Simulation summary

[SevenNet-l3i5 (machine-learned potential)] D019 Co₃W (space group No. 194), iridium-on-tungsten substitution (IrW), 1 of 6 replaced: energy of substitution = 0.73 eV